Calculations on holes in the valence band of rhombohedral Ga₄CdSb₄Se in R3m with HSE06 + SOC yield a highest power factor over relaxation time (with a coefficient of at least 100 microvolt per K, 300 K) of 2.3 ×10¹⁰ W/(m K² s), a highest power factor over relaxation time (with a coefficient of at least 100 microvolt per K, 600 K) of 4.7 ×10¹⁰ W/(m K² s) and a highest power factor over relaxation time (with a coefficient of at least 100 microvolt per K, 900 K) of 15 ×10¹⁰ W/(m K² s).
With HSE06 + SOC, we obtain for electron transport in orthorhombic Cu₂AgPS₄ in Pmn2₁ a highest power factor over relaxation time (with a coefficient of at least 100 microvolt per K, 300 K) of 13 ×10¹⁰ W/(m K² s).
With HSE06 + SOC, we obtain for electron transport in orthorhombic CsNa₃P₄O₁₂·4H₂O in Imm2 a highest power factor over relaxation time (300 K) of 3.1 ×10¹⁰ W/(m K² s), a highest power factor over relaxation time (600 K) of 8.4 ×10¹⁰ W/(m K² s) and a highest power factor over relaxation time (900 K) of 15 ×10¹⁰ W/(m K² s).
Calculations on holes in the valence band of T2-Al₂MgC₂ with r²SCAN + SOC yield a highest power factor over relaxation time (300 K) of 21 ×10¹⁰ W/(m K² s), a highest power factor over relaxation time (600 K) of 38 ×10¹⁰ W/(m K² s) and a highest power factor over relaxation time (900 K) of 59 ×10¹⁰ W/(m K² s).